Calculated properties

Task: estimate the r2SCAN meta-GGA result for Al<sub>4</sub>Ni<sub>5</sub>Ti [P4/mmm, no. 123].
Answer: average QTAIM charge of Ti 1.29 e, average QTAIM charge of Ni -1.76 e and average QTAIM charge of Al 1.87 e

Q: What does r2SCAN meta-GGA give for HfPtZn [Cmcm]?
A: The Fermi-level DOS including spin-orbit effects is 0.38 per eV per atom and the E<sub>coh</sub> (SOC) is 5.12 eV per atom.

Task: estimate the r2SCAN and r2SCAN+rVV10 result for BaS<sub>4</sub>SrZr [I4mm, no. 107] (remark: has imaginary modes).
Answer: high-frequency dielectric constant 6.47, optical index n 2.54, n<sub>max</sub> − n<sub>min</sub> 0.132, electronic zero-frequency reflectivity R(0) 0.190, electronic polarisability 29.0 Å³ per formula unit and maximum polar-mode LO frequency ω<sub>LO</sub> 455 cm-1

Q: What does r2SCAN+rVV10 give for Al<sub>2</sub>Cl<sub>8</sub>Zn [C2/m, no. 12]?
A: The avg. Bader vol. (Zn) is 10.4 Å³, the avg. Bader vol. (Al) is 4.6 Å³ and the avg. Bader vol. (Cl) is 31.9 Å³.

Task: estimate the r2SCAN meta-GGA result for Al<sub>12</sub>Pt<sub>6</sub>Sr [R-3m, no. 166].
Answer: worst-axis resistivity scaling figure of merit ρ<sub>0</sub> × λ 97.0 ×10⁻¹⁶ Ω m²

Task: estimate the r2SCAN+rVV10 result for RbNaIn2I6 [R3].
Answer: In–I nearest-neighbor distance 2.93 angstrom, Na–I nearest-neighbor distance 3.30 angstrom and Rb–I nearest-neighbor distance 3.55 angstrom

Task: estimate the r2SCAN+U result for B<sub>2</sub>NiO<sub>6</sub>Si [R-3, no. 148] (T = 600 K).
Answer: intragrain lattice thermal conductivity along a for a grain size of 100 nm 9.5 W/m·K, intragranular κ<sub>lat</sub> along the b axis (grain size 100 nm) 9.5 W/m·K and intragranular κ<sub>lat</sub> along the c axis (grain size 100 nm) 6.0 W/m·K

Task: estimate the r2SCAN+rVV10 shifted to the HSE06 gap result for CoI<sub>10</sub>Y<sub>6</sub> [P-1, no. 2].
Answer: computed absorption edge offset above E<sub>g</sub> 0.08 eV, photon energy at which the direct absorption coefficient reaches 10 μm⁻¹ 1.88 eV, α<sub>dir</sub>(589 nm) 12 per μm and ideal solar cell efficiency for a 0.5 μm thick absorber with direct absorption only 19.2 %

Task: estimate the HSE06 hybrid DFT result for CdZnS2 [Pmn21].
Answer: frequency of the lowest Γ-point optical mode (negative values denote imaginary frequencies) 52.34 cm-1

Task: estimate the r2SCAN with spin–orbit coupling result for electrons in CsSrF3 [Pm-3m].
Answer: S (300 K, doping 1e+18 cm⁻³) -396 μV K⁻¹, S (300 K, doping 1e+19 cm⁻³) -206 μV K⁻¹ and S (300 K, doping 1e+20 cm⁻³) -65 μV K⁻¹

Q: What does r2SCAN meta-GGA give for BaFMgP [P4/nmm, no. 129] (T = 300 K)?
A: The cubic anharmonic force as a percentage of the harmonic force at classical thermal displacements is 19, the percent of heat-carrying phonon scattering due to four-phonon processes is 7 and the wave-like tunneling share of κ<sub>L</sub> in percent is 2.

Q: What does r2SCAN meta-GGA give for glassy Co<sub>0.73</sub>B<sub>0.22</sub>P<sub>0.05</sub> (remark: a learned potential made the glass)?
A: The dens. is 8.120 g/cm^3, the average atomic coordination is 12.035, the average distance between bonded atoms is 2.377 angstrom and the E<sub>form</sub> is -0.023 eV per atom.

Q: What does r2SCAN meta-GGA give for Y2Mn2Ni [Cmce]?
A: The maximum local moment m<sub>max</sub> is 3.59 μB, the magnetization is 0.70 T, the abs(P(E<sub>F</sub>)) is 45 % and the min(E<sub>non</sub>-FM) − E<sub>FM</sub> is 17 meV per magnetic atom.

Q: What does r2SCAN meta-GGA give for a BaLi<sub>2</sub>S<sub>4</sub>Si(001) slab [I-42m, no. 121]?
A: The surface energy per unit area is 0.59 J m-2.

Task: estimate the r2SCAN+rVV10 result for K3Tb2ScS6 [C2/m].
Answer: electron band mass 0.64 mₑ

Q: What does DFT (PBEsol) give for AuInO<sub>4</sub>Ra<sub>2</sub> [P4/mmm, no. 123] (+0.75% (110) biaxial strain)?
A: The computed E<sub>g</sub> (direct) is 1.307 eV.